## ullmannite-type IrBiSe
MS1 results
CBM effective mass: 0.30 m0

## HfCoRhAl [F-43m]
r2SCAN+SOC results
magnetocrystalline anisotropy coefficient: -1.32 MJ/m³
E_MCA: -0.48 meV per magnetic atom

## tetragonal TmOI(001) covered by hexagonal InN(101̄0)
r2SCAN+rVV10 with HSE06 band edges results
remark: 4f levels left out
barrier height for holes going from the film to the substrate: 1.28 eV
barrier height for electrons going from the substrate to the film: -2.05 eV

## Li₂ScMnS₄ [P2/m, monoclinic], neutral Li on the Mn site, 32-atom cell, from the pure elements
r2SCAN+rVV10 results
remark: doubtful: it includes the strain energy of another functional's geometry
formation energy E_f: 0.22 eV